| Crystal | Space group | Functional | Volume [Å³ per atom] |
|---|---|---|---|
| TaWMo | I4mm | DFT (PBEsol) | 16.1 |
| δ-Al3Ni2 | P-3m1 | DFT (r2SCAN) | 13.5 |
| ZrTiN2 | R-3m | DFT (LDA) | 10.3 |
| Zr2B2Bi | P-6m2 | DFT (r2SCAN) | 15.7 |
| AlSiTe3 | P-31m | r2SCAN+D4 | 29.4 |
| Tl2HgSb2Te5 | R3m | r2SCAN+rVV10 | 32.4 |
| Li4Fe3O7 | C2 | r2SCAN+U | 10.8 |
| Li3Ni4Zn5Ga4 | P-43m | DFT (r2SCAN) | 12.4 |